r2SCAN + spin-orbit coupling run on monoclinic InTaO4, valence-band holes finished: maximum power factor per unit relaxation time (PF/τ) at 300 K = 19 ×10¹⁰ W/(m K² s), maximum power factor per unit relaxation time (PF/τ) at 600 K = 32 ×10¹⁰ W/(m K² s), maximum power factor per unit relaxation time (PF/τ) at 900 K = 35 ×10¹⁰ W/(m K² s)
r2SCAN run on Ce1 Cu1 O1 S1 in P4/nmm finished: Ce–O nearest-neighbor distance = 2.33 angstrom, Cu–S nearest-neighbor distance = 2.40 angstrom
r2SCAN+rVV10 shifted to the HSE06 gap run on H1 S2 Ta1 in R3m finished: direct absorption edge (α = 1 μm⁻¹) = 2.91 eV, theoretical onset energy in excess of the band gap Eg = 0.17 eV, direct absorption edge (α = 10 μm⁻¹) = 3.43 eV, absorption coefficient at 589 nm from direct transitions = 0.00 per μm, η_max of an ideal 0.5 μm thick solar cell (direct transitions only) = 5.2 %
r2SCAN run on Fe1 Ni4 in Immm finished: magnetic polarization J = 1.26 T, spin polarisation at the Fermi level = -70 %; vs experiment: Fe1 Ni4 (Fm-3m): saturation magnetisation 1.04 T (298 K)
PET-OMat-S (machine-learned potential) run on D022 TiAl3 finished: heat of formation = -0.39 eV per atom; vs experiment: formation enthalpy -146.4 kJ/mol (DO22, 298 K)
r2SCAN run on CaMg2MoN4 in Pmn21 (remark: signs depend on the cell's orientation) finished: d31 (SHG) = 6.06 pm/V, d33 (SHG) = -4.56 pm/V, d32 (SHG) = 3.60 pm/V
r2SCAN+rVV10 run on cubic FeNi3(111)/trigonal GaPO4(0001) finished: closest atomic contact across the interface = 1.92 angstrom, interfacial dipole energy = -1.06 eV
r2SCAN run on InAlSb2 in P-4m2 finished: thermal expansion contribution to the band gap temperature coefficient at 300 K = -0.04 meV/K, band gap shift due to zero-point lattice expansion = -9 meV, ΔEg(300 K) from thermal expansion (incl. zero-point) = -16 meV
r2SCAN+U run on CoPt3O6 in Cmmm finished: hull distance = 0.0 meV per atom, ρ = 11 g/cc, spin-orbit-corrected formation energy per atom = -0.885 eV per atom
r2SCAN+rVV10 run on amorphous Nb32Ba9Te59 oxide (remark: a learned potential made the glass) finished: mass density = 5.10 g/cc
r2SCAN run on Hf2PbC MAX phase finished: net spin moment = 0.00 Bohr magnetons per atom
r2SCAN run on Cu1 Hf4 In1 in P4/mmm finished: elastic modulus c11 = 209 GPa, elastic modulus c12 = 43.7 GPa, elastic modulus c13 = 82.3 GPa, elastic modulus c33 = 180 GPa, elastic modulus c44 = 78.0 GPa, elastic modulus c66 = 35.6 GPa
r2SCAN+rVV10 run on orpiment (As2S3), at 600 K finished: frequency below which phonons contribute 50% of κL in 100 nm grains = 51 1/cm, frequency below which phonons contribute 90% of κL in 100 nm grains = 106 1/cm
r2SCAN run on Pt5 Sb1 Zr1 in P4/mmm finished: interband ε2 at 0.5 eV = 76, interband ε2 at 0.75 eV = 43, interband ε2 at 1 eV = 28, interband ε2 at 1.25 eV = 25, interband ε2 at 1.5 eV = 28, interband ε2 at 2 eV = 32
r2SCAN+rVV10 with HSE06 band edges run on tetragonal ZnSnSb2(101)/tetragonal AgAlTe2(101) heterojunction, coincidence cell 2 (remark: this method missed its lab check) finished: conduction band offset ΔEc (positive if lower in AgAlTe2) = -1.07 eV
r2SCAN+rVV10 run on rhombohedral B(01-12)/hexagonal ZnO(10-10) finished: separation work = 2.91 J/m², closest atomic contact across the interface = 1.43 angstrom, interfacial dipole energy = 0.786 eV
r2SCAN+rVV10 run on I12 Li1 Ru1 Sc6 in R-3, (10-10) surface finished: surface energy per unit area = 0.24 J/m²
HSE06 run on monoclinic ZrO2 in P21/c, Ca on Zr's site next to Ta on Zr's site (remark: shallow levels aren't counted) finished: lowest stable charge state = -2 e
r2SCAN run on K3 La1 O9 Te2 in P63/mmc finished: Δa/a0 in percent at a ΔV/V0 of 1% = 0.42, percent expansion of the c axis for 1% volume expansion = 0.17
SOGGA run on YLuNi2In4 in Amm2 finished: theoretical Eg = 0.00 eV
r2SCAN run on H6 Ir1 Pb1 Tl1 in P3m1 finished: volume per atom = 13.3 Å3/atom
r2SCAN+rVV10 run on Po5 Tl2 in C2/m finished: average QTAIM atomic volume of Tl = 32.7 Å³, average QTAIM atomic volume of Po = 39.1 Å³
HSE06 run on NaClO2·3H2O in P-1 finished: theoretical smallest valence-to-conduction band separation at the same k-point = 4.97 eV, theoretical electronic band gap Eg with SOC included = 4.89 eV
r2SCAN+U run on Cr1 La1 O6 Ta1 in P-31c finished: d(log moment)/d(log volume) = 0.32, bulk modulus B = 150 GPa